First-principles data

Q: What does PBE+D3(BJ) give for Ag2CdGeSe4 (C2)?
A: The volume of the unit cell is 421.4 Å³ and the number of formula units Z is 2.

Task: estimate the PET-MAD-S 1.6 (machine-learned potential) result for K2CdGeSe4 (I-42m).
Answer: volume of the unit cell (Z = 2) 442.8 Å³